Computed values

When solid hydrogen peroxide (HO) is calculated with MACE-MPA-0+D3(BJ) (machine-learned potential), the unit-cell volume is 141.0 Å³, the number of atoms in the cell is 16 and the volume per atom is 8.813 Å³.
We ran r2SCAN on tripotassium hydrogen diselenate (C2/c) and found that its unit cell volume is 863.5 Å³ and its number of formula units Z is 4.